Calculated properties

Rb2Al2Si3S10 (Fdd2) by r2SCAN+rVV10 => hull distance 22 meV per atom, cohesive energy 4.34 eV per atom, density 2.41 g/cm^3